PET-OMAD-S (machine-learned potential) run on ordered Sc0.5In0.5N (P4/mmm) finished: shear modulus (Hill average) = 116.2 GPa, Young's modulus (Hill average) = 287.4 GPa, elastic constant C11 = 369.2 GPa, elastic constant C12 = 71.21 GPa, elastic constant C13 = 116.2 GPa, elastic constant C33 = 291.2 GPa
PET-OMAD-S (machine-learned potential) run on Na2O (Fm-3m), at 7.5 GPa finished: shear modulus (Hill average) = 36.07 GPa, Young's modulus (Hill average) = 93.75 GPa, elastic constant C11 = 139.1 GPa, elastic constant C12 = 47.43 GPa, elastic constant C44 = 30.71 GPa, Poisson's ratio (Hill average) = 0.300